Computed values

HSE06 + spin-orbit coupling gives electrons in LiN3 (C2/m) a thermoelectric power (TEP) at 900 K with doping of 1e+18 per cubic centimetre of -786 μV/K, a thermoelectric power (TEP) at 900 K with doping of 1e+19 per cubic centimetre of -588 μV/K, a thermoelectric power (TEP) at 900 K with doping of 1e+20 per cubic centimetre of -392 μV/K and a thermoelectric power (TEP) at 900 K with doping of 1e+21 per cubic centimetre of -213 μV/K.
r2SCAN+U + spin-orbit coupling predicts that free holes in rhombohedral Ca3CoScO6 (#167) has a thermoelectric power (TEP) at 900 K with doping of 1e+18 per cubic centimetre of 823 μV/K, a thermoelectric power (TEP) at 900 K with doping of 1e+19 per cubic centimetre of 625 μV/K, a thermoelectric power (TEP) at 900 K with doping of 1e+20 per cubic centimetre of 428 μV/K and a thermoelectric power (TEP) at 900 K with doping of 1e+21 per cubic centimetre of 238 μV/K.
r2SCAN + spin-orbit coupling gives free holes in orthorhombic barium metasilicate (#19) (remark: The holes are so heavy that they may hop rather than move in bands, which the calculation assumes) a thermoelectric power (TEP) at 900 K with doping of 1e+18 per cubic centimetre of 862 μV/K, a thermoelectric power (TEP) at 900 K with doping of 1e+19 per cubic centimetre of 664 μV/K, a thermoelectric power (TEP) at 900 K with doping of 1e+20 per cubic centimetre of 465 μV/K and a thermoelectric power (TEP) at 900 K with doping of 1e+21 per cubic centimetre of 267 μV/K.
r2SCAN + spin-orbit coupling gives electron carriers in tetragonal Sr4BiNTe (#107) (remark: The undoped crystal's own electrons and holes change the coefficient by 10 μV/K or more up to 10¹⁸ per cm³ at 900 K, and the second set's often at heavier doping and lower temperature too. Those values hang on the gap, and on giving electrons and holes the same relaxation time. r2SCAN usually makes a gap too narrow. HSE06 gives these bands a gap of 0.94 eV) a thermoelectric power (TEP) at 900 K with doping of 1e+18 per cubic centimetre of -396 μV/K, a thermoelectric power (TEP) at 900 K with doping of 1e+19 per cubic centimetre of -322 μV/K and a thermoelectric power (TEP) at 900 K with doping of 1e+20 per cubic centimetre of -149 μV/K.
r2SCAN + spin-orbit coupling gives electron carriers in monoclinic MgCdO2 (#8) a thermoelectric power (TEP) at 900 K with doping of 1e+18 per cubic centimetre of -473 μV/K, a thermoelectric power (TEP) at 900 K with doping of 1e+19 per cubic centimetre of -279 μV/K and a thermoelectric power (TEP) at 900 K with doping of 1e+20 per cubic centimetre of -114 μV/K.
r2SCAN + spin-orbit coupling gives free holes in orthorhombic CsHSi2O5 (#62) (remark: The holes are so heavy that they may hop rather than move in bands, which the calculation assumes) a thermoelectric power (TEP) at 900 K with doping of 1e+18 per cubic centimetre of 841 μV/K, a thermoelectric power (TEP) at 900 K with doping of 1e+19 per cubic centimetre of 642 μV/K, a thermoelectric power (TEP) at 900 K with doping of 1e+20 per cubic centimetre of 444 μV/K and a thermoelectric power (TEP) at 900 K with doping of 1e+21 per cubic centimetre of 246 μV/K.
r2SCAN + spin-orbit coupling gives electron carriers in orthorhombic Nb(S2)(P2S6) (#64) a thermoelectric power (TEP) at 900 K with doping of 1e+18 per cubic centimetre of -723 μV/K, a thermoelectric power (TEP) at 900 K with doping of 1e+19 per cubic centimetre of -525 μV/K, a thermoelectric power (TEP) at 900 K with doping of 1e+20 per cubic centimetre of -327 μV/K and a thermoelectric power (TEP) at 900 K with doping of 1e+21 per cubic centimetre of -135 μV/K.
HSE06 + spin-orbit coupling gives electron carriers in orthorhombic SrCaSn (#62) a thermoelectric power (TEP) at 900 K with doping of 1e+18 per cubic centimetre of -326 μV/K, a thermoelectric power (TEP) at 900 K with doping of 1e+19 per cubic centimetre of -390 μV/K, a thermoelectric power (TEP) at 900 K with doping of 1e+20 per cubic centimetre of -230 μV/K and a thermoelectric power (TEP) at 900 K with doping of 1e+21 per cubic centimetre of -107 μV/K.
r2SCAN + spin-orbit coupling predicts that holes in Ba3Al4O9 (P-1) (remark: The holes are so heavy that they may hop rather than move in bands, which the calculation assumes) has a thermoelectric power (TEP) at 900 K with doping of 1e+18 per cubic centimetre of 820 μV/K, a thermoelectric power (TEP) at 900 K with doping of 1e+19 per cubic centimetre of 621 μV/K, a thermoelectric power (TEP) at 900 K with doping of 1e+20 per cubic centimetre of 423 μV/K and a thermoelectric power (TEP) at 900 K with doping of 1e+21 per cubic centimetre of 228 μV/K.
HSE06 + spin-orbit coupling predicts that free holes in tetragonal indium orthovanadate (#141) has a thermoelectric power (TEP) at 900 K with doping of 1e+18 per cubic centimetre of 822 μV/K, a thermoelectric power (TEP) at 900 K with doping of 1e+19 per cubic centimetre of 624 μV/K, a thermoelectric power (TEP) at 900 K with doping of 1e+20 per cubic centimetre of 426 μV/K and a thermoelectric power (TEP) at 900 K with doping of 1e+21 per cubic centimetre of 236 μV/K.
HSE06 + spin-orbit coupling predicts that electron carriers in rhombohedral germanium(II) selenide (#166) has a thermoelectric power (TEP) at 900 K with doping of 1e+18 per cubic centimetre of -96 μV/K, a thermoelectric power (TEP) at 900 K with doping of 1e+19 per cubic centimetre of -127 μV/K, a thermoelectric power (TEP) at 900 K with doping of 1e+20 per cubic centimetre of -226 μV/K and a thermoelectric power (TEP) at 900 K with doping of 1e+21 per cubic centimetre of -107 μV/K.
r2SCAN + spin-orbit coupling predicts that free holes in tetragonal YBiV2O8 (#119) has a thermoelectric power (TEP) at 900 K with doping of 1e+18 per cubic centimetre of 733 μV/K, a thermoelectric power (TEP) at 900 K with doping of 1e+19 per cubic centimetre of 534 μV/K, a thermoelectric power (TEP) at 900 K with doping of 1e+20 per cubic centimetre of 337 μV/K and a thermoelectric power (TEP) at 900 K with doping of 1e+21 per cubic centimetre of 148 μV/K.
HSE06 + spin-orbit coupling predicts that free holes in orthorhombic Ba2Ge (#62) has a thermoelectric power (TEP) at 900 K with doping of 1e+19 per cubic centimetre of 146 μV/K, a thermoelectric power (TEP) at 900 K with doping of 1e+20 per cubic centimetre of 234 μV/K and a thermoelectric power (TEP) at 900 K with doping of 1e+21 per cubic centimetre of 124 μV/K.
r2SCAN + spin-orbit coupling gives holes in Er2O2S (P-3m1) a thermoelectric power (TEP) at 900 K with doping of 1e+18 per cubic centimetre of 725 μV/K, a thermoelectric power (TEP) at 900 K with doping of 1e+19 per cubic centimetre of 527 μV/K, a thermoelectric power (TEP) at 900 K with doping of 1e+20 per cubic centimetre of 331 μV/K and a thermoelectric power (TEP) at 900 K with doping of 1e+21 per cubic centimetre of 146 μV/K.
r2SCAN + spin-orbit coupling gives electron carriers in hexagonal Sr5P3F (#193) (remark: The undoped crystal's own electrons and holes change the coefficient by 10 μV/K or more up to 10¹⁸ per cm³ at 900 K, and the second set's often at heavier doping and lower temperature too. Those values hang on the gap, and on giving electrons and holes the same relaxation time. r2SCAN usually makes a gap too narrow. HSE06 gives these bands a gap of 1.51 eV) a thermoelectric power (TEP) at 900 K with doping of 1e+18 per cubic centimetre of -699 μV/K, a thermoelectric power (TEP) at 900 K with doping of 1e+19 per cubic centimetre of -514 μV/K, a thermoelectric power (TEP) at 900 K with doping of 1e+20 per cubic centimetre of -316 μV/K and a thermoelectric power (TEP) at 900 K with doping of 1e+21 per cubic centimetre of -133 μV/K.
HSE06 + spin-orbit coupling predicts that electrons in La2Zn6Ge3 (P-62m) has a thermoelectric power (TEP) at 900 K with doping of 1e+18 per cubic centimetre of -35 μV/K, a thermoelectric power (TEP) at 900 K with doping of 1e+19 per cubic centimetre of -36 μV/K, a thermoelectric power (TEP) at 900 K with doping of 1e+20 per cubic centimetre of -42 μV/K and a thermoelectric power (TEP) at 900 K with doping of 1e+21 per cubic centimetre of -48 μV/K.
r2SCAN + spin-orbit coupling gives electron carriers in cubic K2Pb2O3 (#199) a thermoelectric power (TEP) at 900 K with doping of 1e+18 per cubic centimetre of -580 μV/K, a thermoelectric power (TEP) at 900 K with doping of 1e+19 per cubic centimetre of -383 μV/K, a thermoelectric power (TEP) at 900 K with doping of 1e+20 per cubic centimetre of -201 μV/K and a thermoelectric power (TEP) at 900 K with doping of 1e+21 per cubic centimetre of -76 μV/K.
HSE06 + spin-orbit coupling gives electron carriers in orthorhombic diruthenium trisilicide a thermoelectric power (TEP) at 900 K with doping of 1e+18 per cubic centimetre of -652 μV/K, a thermoelectric power (TEP) at 900 K with doping of 1e+19 per cubic centimetre of -501 μV/K, a thermoelectric power (TEP) at 900 K with doping of 1e+20 per cubic centimetre of -304 μV/K and a thermoelectric power (TEP) at 900 K with doping of 1e+21 per cubic centimetre of -122 μV/K.
HSE06 + spin-orbit coupling predicts that free holes in tetragonal BaMo4O8(PO4)2 (#121) has a thermoelectric power (TEP) at 900 K with doping of 1e+18 per cubic centimetre of 807 μV/K, a thermoelectric power (TEP) at 900 K with doping of 1e+19 per cubic centimetre of 608 μV/K, a thermoelectric power (TEP) at 900 K with doping of 1e+20 per cubic centimetre of 410 μV/K and a thermoelectric power (TEP) at 900 K with doping of 1e+21 per cubic centimetre of 214 μV/K.
r2SCAN + spin-orbit coupling predicts that free holes in tetragonal Mg2ZnCrN4 (#121) (remark: The undoped crystal's own electrons and holes change the coefficient by 10 μV/K or more up to 10¹⁹ per cm³ at 900 K, and the second set's often at heavier doping and lower temperature too. Those values hang on the gap, and on giving electrons and holes the same relaxation time. r2SCAN usually makes a gap too narrow. HSE06 gives these bands a gap of 1.91 eV) has a thermoelectric power (TEP) at 900 K with doping of 1e+18 per cubic centimetre of 321 μV/K, a thermoelectric power (TEP) at 900 K with doping of 1e+19 per cubic centimetre of 618 μV/K, a thermoelectric power (TEP) at 900 K with doping of 1e+20 per cubic centimetre of 432 μV/K and a thermoelectric power (TEP) at 900 K with doping of 1e+21 per cubic centimetre of 236 μV/K.
r2SCAN + spin-orbit coupling predicts that free holes in tetragonal LiSiBO4 (#82) has a thermoelectric power (TEP) at 900 K with doping of 1e+18 per cubic centimetre of 893 μV/K, a thermoelectric power (TEP) at 900 K with doping of 1e+19 per cubic centimetre of 695 μV/K, a thermoelectric power (TEP) at 900 K with doping of 1e+20 per cubic centimetre of 496 μV/K and a thermoelectric power (TEP) at 900 K with doping of 1e+21 per cubic centimetre of 298 μV/K.
r2SCAN + spin-orbit coupling gives electrons in TiSnO4 (I-4m2) a thermoelectric power (TEP) at 900 K with doping of 1e+18 per cubic centimetre of -702 μV/K, a thermoelectric power (TEP) at 900 K with doping of 1e+19 per cubic centimetre of -503 μV/K, a thermoelectric power (TEP) at 900 K with doping of 1e+20 per cubic centimetre of -305 μV/K and a thermoelectric power (TEP) at 900 K with doping of 1e+21 per cubic centimetre of -115 μV/K.
r2SCAN + spin-orbit coupling predicts that free holes in orthorhombic tungsten diphosphide (#36) (remark: The undoped crystal's own electrons and holes change the coefficient by 10 μV/K or more up to 10²¹ per cm³ at 300 K, up to 10²¹ at 600 K and up to 10²¹ at 900 K, and the second set's often at heavier doping and lower temperature too. Those values hang on the overlap, and on giving electrons and holes the same relaxation time. r2SCAN can close a real gap. HSE06 gives these bands no gap) has a thermoelectric power (TEP) at 900 K with doping of 1e+18 per cubic centimetre of 0 μV/K, a thermoelectric power (TEP) at 900 K with doping of 1e+19 per cubic centimetre of 0 μV/K, a thermoelectric power (TEP) at 900 K with doping of 1e+20 per cubic centimetre of 0 μV/K and a thermoelectric power (TEP) at 900 K with doping of 1e+21 per cubic centimetre of 4 μV/K.
HSE06 + spin-orbit coupling predicts that electron carriers in orthorhombic MgZnTe2 (#31) has a thermoelectric power (TEP) at 900 K with doping of 1e+18 per cubic centimetre of -526 μV/K, a thermoelectric power (TEP) at 900 K with doping of 1e+19 per cubic centimetre of -338 μV/K, a thermoelectric power (TEP) at 900 K with doping of 1e+20 per cubic centimetre of -190 μV/K and a thermoelectric power (TEP) at 900 K with doping of 1e+21 per cubic centimetre of -101 μV/K.
HSE06 + spin-orbit coupling gives free holes in tetragonal LaAuSb2 (#129) a thermoelectric power (TEP) at 900 K with doping of 1e+21 per cubic centimetre of -34 μV/K.
r2SCAN + spin-orbit coupling predicts that free holes in double perovskite Sr2ScNbO6 (#14) has a thermoelectric power (TEP) at 900 K with doping of 1e+18 per cubic centimetre of 886 μV/K, a thermoelectric power (TEP) at 900 K with doping of 1e+19 per cubic centimetre of 688 μV/K, a thermoelectric power (TEP) at 900 K with doping of 1e+20 per cubic centimetre of 490 μV/K and a thermoelectric power (TEP) at 900 K with doping of 1e+21 per cubic centimetre of 291 μV/K.
r2SCAN + spin-orbit coupling gives electrons in Na3B3O4(OH)4 (Cc) a thermoelectric power (TEP) at 900 K with doping of 1e+18 per cubic centimetre of -560 μV/K, a thermoelectric power (TEP) at 900 K with doping of 1e+19 per cubic centimetre of -363 μV/K and a thermoelectric power (TEP) at 900 K with doping of 1e+20 per cubic centimetre of -177 μV/K.
HSE06 + spin-orbit coupling predicts that free holes in orthorhombic SrCaTi2O6 (#26) has a thermoelectric power (TEP) at 900 K with doping of 1e+18 per cubic centimetre of 872 μV/K, a thermoelectric power (TEP) at 900 K with doping of 1e+19 per cubic centimetre of 674 μV/K, a thermoelectric power (TEP) at 900 K with doping of 1e+20 per cubic centimetre of 475 μV/K and a thermoelectric power (TEP) at 900 K with doping of 1e+21 per cubic centimetre of 278 μV/K.
r2SCAN + spin-orbit coupling gives electron carriers in cubic lanthanum(III) hydride (remark: The undoped crystal's own electrons and holes change the coefficient by 10 μV/K or more up to 10¹⁹ per cm³ at 300 K, up to 10²⁰ at 600 K and up to 10²⁰ at 900 K, and the second set's often at heavier doping and lower temperature too. Those values, of which some even have their sign reversed, hang on the gap, and on giving electrons and holes the same relaxation time. r2SCAN usually makes a gap too narrow. HSE06 gives these bands a gap of 0.21 eV) a thermoelectric power (TEP) at 900 K with doping of 1e+18 per cubic centimetre of 3 μV/K, a thermoelectric power (TEP) at 900 K with doping of 1e+19 per cubic centimetre of -19 μV/K, a thermoelectric power (TEP) at 900 K with doping of 1e+20 per cubic centimetre of -205 μV/K and a thermoelectric power (TEP) at 900 K with doping of 1e+21 per cubic centimetre of -219 μV/K.
r2SCAN + spin-orbit coupling predicts that electron carriers in monoclinic CaInNbO5 (#15) has a thermoelectric power (TEP) at 900 K with doping of 1e+18 per cubic centimetre of -641 μV/K, a thermoelectric power (TEP) at 900 K with doping of 1e+19 per cubic centimetre of -444 μV/K, a thermoelectric power (TEP) at 900 K with doping of 1e+20 per cubic centimetre of -260 μV/K and a thermoelectric power (TEP) at 900 K with doping of 1e+21 per cubic centimetre of -141 μV/K.
r2SCAN + spin-orbit coupling gives free holes in tetragonal MgAl2Se4 (#82) a thermoelectric power (TEP) at 900 K with doping of 1e+18 per cubic centimetre of 819 μV/K, a thermoelectric power (TEP) at 900 K with doping of 1e+19 per cubic centimetre of 620 μV/K, a thermoelectric power (TEP) at 900 K with doping of 1e+20 per cubic centimetre of 422 μV/K and a thermoelectric power (TEP) at 900 K with doping of 1e+21 per cubic centimetre of 227 μV/K.
r2SCAN + spin-orbit coupling predicts that electrons in MgCdSe2 (Pmc21) has a thermoelectric power (TEP) at 900 K with doping of 1e+18 per cubic centimetre of -418 μV/K, a thermoelectric power (TEP) at 900 K with doping of 1e+19 per cubic centimetre of -227 μV/K and a thermoelectric power (TEP) at 900 K with doping of 1e+20 per cubic centimetre of -81 μV/K.